Within HISS, NiIrCo<sub>2</sub> in No. 22 (remark: doubtful: the cell isn't fully relaxed) is found to have a cell volume V (16 atoms) of 204.7 Å³.